First-principles data

| crystal | space group | system | method | result |
|---|---|---|---|---|
| ScZnGa | P63mc | - | DFT (r2SCAN) | average QTAIM charge of Sc 1.50 e; average QTAIM charge of Zn -0.60 e; average QTAIM charge of Ga -0.90 e |
| LaNRu₂Si₂ | I4/mmm | uniaxial strain ε = -1.5% along [110] | hybrid DFT (HSE06) | min. optical phonon freq. at Γ (imag. as negative) 58.39 cm⁻¹ |
| boron oxyfluoride | Cm | - | r²SCAN+rVV10 | calculated rate of change of the minimum vertical gap with the natural logarithm of volume 0.43 eV; bulk modulus of elasticity 17.9 GPa |
| O₃Y₄ | I4/mmm | - | WC | E_form -2.61 eV per atom |